First-principles data

Formula & Space group & Method & Mean distance d_avg of the 12 nearest atoms from the Nb site [Å] \\
\hline
TiNbPd₄ & C2/m, monoclinic & PBEsol & 2.767 \\